CoSbAs [No. 31] / r²SCAN / energy above the convex hull: 63 meV/atom / cohesive energy (E_coh): 3.53 eV atom⁻¹ / electronic DOS g(EF): 0.28 per eV per atom / unrenormalized Sommerfeld coefficient γ0: 2.01 mJ/(mol K²) / theoretical density: 7.99 g/cc / spin-orbit-corrected formation energy per atom: -0.149 eV atom⁻¹
palladium indium boride Pd6In2B [No. 225] / r²SCAN / energy above the convex hull: 0.0 meV/atom / cohesive energy (E_coh): 4.48 eV atom⁻¹ / electronic DOS g(EF): 0.38 per eV per atom / unrenormalized Sommerfeld coefficient γ0: 8.10 mJ/(mol K²) / theoretical density: 10.71 g/cc
CaPt2AlSi [I-4m2] / r²SCAN / energy above the convex hull: 70 meV/atom / cohesive energy (E_coh): 5.36 eV atom⁻¹ / electronic DOS g(EF): 0.41 per eV per atom / unrenormalized Sommerfeld coefficient γ0: 4.85 mJ/(mol K²) / theoretical density: 8.83 g/cc / spin-orbit-corrected formation energy per atom: -1.002 eV atom⁻¹
Ca5Pd2Bi [I4/mcm] / r²SCAN / energy above the convex hull: 18 meV/atom / cohesive energy (E_coh): 3.34 eV atom⁻¹ / electronic DOS g(EF): 0.52 per eV per atom / unrenormalized Sommerfeld coefficient γ0: 9.92 mJ/(mol K²) / theoretical density: 4.52 g/cc / spin-orbit-corrected formation energy per atom: -0.713 eV atom⁻¹
Rh5Ni3 [Cmmm] / PBEsol+DMFT / electronic heat capacity coefficient: 66.736 mJ/(mol K²)
NiCu3 [P2/m] / r²SCAN / energy above the convex hull: 68 meV/atom / cohesive energy (E_coh): 4.02 eV atom⁻¹ / electronic DOS g(EF): 0.47 per eV per atom / unrenormalized Sommerfeld coefficient γ0: 4.44 mJ/(mol K²) / theoretical density: 9.26 g/cc
zirconium nickel bismuth nitride Zr36Ni11BiN12 [No. 25] / r2SCAN, quasi-harmonic to first order, at constant pressure, with the electrons' part, if any / constant-pressure heat capacity Cp at 300 K computed with the r2SCAN functional: 1374 J/(mol K)
CoRhAl intermetallic [No. 216], at the lattice parameters of CoCuAl / PBEsol+DMFT / electronic heat capacity coefficient: 42.00 mJ/(mol K²)
La2In8Sn [P4/mmm] / r²SCAN / energy above the convex hull: 83 meV/atom / cohesive energy (E_coh): 3.12 eV atom⁻¹ / electronic DOS g(EF): 0.49 per eV per atom / unrenormalized Sommerfeld coefficient γ0: 12.6 mJ/(mol K²) / theoretical density: 7.06 g/cc / spin-orbit-corrected formation energy per atom: -0.363 eV atom⁻¹
VMnIrRh intermetallic [No. 47], (001) in-plane biaxial strain of +3% / PBEsol+DMFT / electronic heat capacity coefficient: 34.720 mJ/(mol K²)
CaY4Au5 intermetallic [No. 123] / r²SCAN / energy above the convex hull: 37 meV/atom / cohesive energy (E_coh): 4.47 eV atom⁻¹ / electronic DOS g(EF): 0.55 per eV per atom / unrenormalized Sommerfeld coefficient γ0: 12.8 mJ/(mol K²) / theoretical density: 9.88 g/cc / spin-orbit-corrected formation energy per atom: -0.927 eV atom⁻¹
MgZrCuAg intermetallic [No. 216] / r²SCAN / softest optical mode frequency at q = 0 (negative if unstable): 100.6 cm⁻¹ / direction-averaged CLTE at 300 K: 12.54 10⁻⁶/K / Grüneisen constant γ at 300 K: 1.719 / molar heat capacity at constant pressure and 300 K: 97.84 J/(mol K) / third-law entropy at 298.15 K: 147.20 J/(mol K)
RuLiZn2 intermetallic [No. 225] / PBEsol+DMFT / electronic heat capacity coefficient: 4.540 mJ/(mol K²)
titanium molybdenum tin carbide Ti2Mo4Sn3C3 [No. 15] / r²SCAN / energy above the convex hull: 101 meV/atom / cohesive energy (E_coh): 5.66 eV atom⁻¹ / electronic DOS g(EF): 0.60 per eV per atom / unrenormalized Sommerfeld coefficient γ0: 16.9 mJ/(mol K²) / theoretical density: 8.17 g/cc / spin-orbit-corrected formation energy per atom: -0.279 eV atom⁻¹
LiF [Fm-3m] / r²SCAN / CV,m at 50 K: 1.8 J/(mol K) / CV,m at 100 K: 12.4 J/(mol K) / CV,m at 200 K: 31.6 J/(mol K) / CV,m at 298 K: 39.8 J/(mol K) / CV,m at 600 K: 47.0 J/(mol K) / CV,m at 1000 K: 48.8 J/(mol K) [experiment: heat capacity 40.6 J/(mol K) (single crystal)]
V2IrCo intermetallic [No. 166] / PBEsol+DMFT (remark: not the ground state) / electronic heat capacity coefficient: 63.28 mJ/(mol K²)
ZnGa8Al2 [P4/mmm] / r²SCAN / energy above the convex hull: 154 meV/atom / cohesive energy (E_coh): 2.70 eV atom⁻¹ / electronic DOS g(EF): 0.37 per eV per atom / unrenormalized Sommerfeld coefficient γ0: 9.6 mJ/(mol K²) / theoretical density: 5.77 g/cc
Ti5TaCo4 intermetallic [No. 123], (110) surface plane, 4.2 Å thick / PBEsol+DMFT / electronic heat capacity coefficient: 35.72 mJ/(mol K²)
AuSn2 with 3/16 substitution of Sn atoms by Pb / r²SCAN / excess volume relative to the pure elements: 2.49 % / enthalpy of formation: -0.140 eV/atom / energy above competing phases: 0.016 eV/atom
Y4Pt3Si [Pmm2] / r²SCAN / energy above the convex hull: 19 meV/atom / cohesive energy (E_coh): 5.99 eV atom⁻¹ / electronic DOS g(EF): 0.62 per eV per atom / unrenormalized Sommerfeld coefficient γ0: 11.76 mJ/(mol K²) / theoretical density: 9.02 g/cc / spin-orbit-corrected formation energy per atom: -1.201 eV atom⁻¹
VWO4 [Cmmm] / r²SCAN / energy above the convex hull: 38 meV/atom / cohesive energy (E_coh): 6.41 eV atom⁻¹ / electronic DOS g(EF): 0.26 per eV per atom / unrenormalized Sommerfeld coefficient γ0: 3.66 mJ/(mol K²) / theoretical density: 7.77 g/cc / spin-orbit-corrected formation energy per atom: -2.396 eV atom⁻¹
cesium thulium zinc selenide CsTmZnSe3 [No. 63] / r2SCAN+rVV10 / CV,m at 50 K: 67.8 J/(mol K) / CV,m at 100 K: 114.0 J/(mol K) / CV,m at 200 K: 138.6 J/(mol K) / CV,m at 298 K: 144.6 J/(mol K) / CV,m at 600 K: 148.2 J/(mol K) / CV,m at 1000 K: 149.4 J/(mol K)
Cu2Bi2YO4Se2 [No. 139] / r2SCAN+rVV10 / CV,m at 50 K: 73 J/(mol K) / CV,m at 100 K: 144 J/(mol K) / CV,m at 200 K: 213 J/(mol K) / CV,m at 298 K: 242 J/(mol K) / CV,m at 600 K: 265 J/(mol K) / CV,m at 1000 K: 271 J/(mol K)
NiIr3 intermetallic [No. 221], element: Ni / r2SCAN, harmonic, at constant volume / CV(298 K) from r2SCAN harmonic phonons: 95.2 J/(mol K)